Simulation summary

According to DFT-r2SCAN, CuAuS (space group Fddd) has a unit cell volume (48 atoms) of 845.3 Å³ and a volume per atom of 17.61 Å³. At the DFT-r2SCAN level, Zn4Se3SF4 (space group P1) shows a volume of the unit cell (12 atoms) of 247.9 Å³. At the DFT-r2SCAN level, Ag$_{2}$CdGeS$_{4}$ (space group Pna2$_{1}$) shows a unit cell volume (Z = 4) of 737.9 Å³. At the DFT-r2SCAN level, Hf$_{2}$Mn$_{4}$Ga$_{3}$C$_{3}$ (space group C2/c) shows a volume of the unit cell (Z = 4) of 601.4 Å³ and a volume per atom of 12.53 Å³. At the DFT-PBE level, NbSbO5 (space group Cc) shows a cell volume V (Z = 4) of 342.8 Å³. At the HSE12+SOC level, MgCa (space group Pm-3m) shows a unit cell volume (2 atoms) of 63.40 Å³ and a volume per atom of 31.70 Å³. At the DFT (LDA) level, diamond-cubic Ge (space group Fd-3m) shows a unit cell volume of 181.0 Å³ and a number of atoms in the cell of 8. According to DFT-r2SCAN, CeMgW2B8 (space group Amm2) has a volume of the conventional unit cell of 251.3 Å³, a number of formula units Z of 2 and a volume per atom of 10.47 Å³.